Calculations on Au3Ni2Rb5O10 (#1) with r²SCAN+U yield a unit-cell volume of 437.0 Å³ and a number of formula units Z of 1.
Calculations on CuPt-ordered InAlP2 (R3m) with PBEsol yield a unit-cell volume (hexagonal axes) of 273.7 Å³, a number of formula units Z of 3 and a volume per atom of 22.81 Å³.
Calculations on Ga5In2N7 (#160) with PBEsol yield a unit-cell volume (hexagonal axes) of 525.3 Å³ and a number of formula units Z of 3.
With HSEsol, we obtain for Ag2LiAsSe4 (I-4) a unit-cell volume (16 atoms) of 389.8 Å³.
With r2SCAN, we obtain for LiHg2GaS4 (I-42m) a unit-cell volume of 366.9 Å³ and a number of formula units Z of 2.
Calculations on ReTl2I4Cl2 (#12) with r²SCAN+rVV10 yield a unit-cell volume of 601.9 Å³ and a number of formula units Z of 2.
Calculations on Pt7PdGe2 (#8) with r2SCAN yield a unit-cell volume (Z = 2) of 321.2 Å³.
With r2SCAN, we obtain for VAl3O6 (#3) a unit-cell volume (Z = 2) of 178.4 Å³.
With r2SCAN, we obtain for stishovite (SiO2) a unit-cell volume of 46.78 Å³, a number of atoms in the cell of 6 and a volume per atom of 7.796 Å³.
Calculations on TiCu2CaO4 (#13) with HSE06 yield a unit-cell volume (Z = 2) of 209.6 Å³.
Calculations on Ir3Zr2Hf (#71) with r2SCAN yield a unit-cell volume of 216.8 Å³, a number of formula units Z of 2 and a volume per atom of 18.07 Å³.
Calculations on L12 Al3Sc (#221) with BLYP yield a unit-cell volume (Z = 1) of 71.56 Å³ and a volume per atom of 17.89 Å³.
With r2SCAN, we obtain for Mn4Sr3Tl2O12 (#12) a unit-cell volume of 589.3 Å³ and a number of formula units Z of 2.
With rVV10, we obtain for Nb2SnS2Se4 (P3m1) a unit-cell volume of 207.9 Å³ and a number of formula units Z of 1.
Calculations on Zr2SrPbO6 (#225) with SevenNet-0 (machine-learned potential) yield a unit-cell volume of 594.0 Å³ and a number of atoms in the cell of 40.
With r2SCAN, we obtain for Hg3PbTe4 (#38) a unit-cell volume of 617.7 Å³ and a number of formula units Z of 2.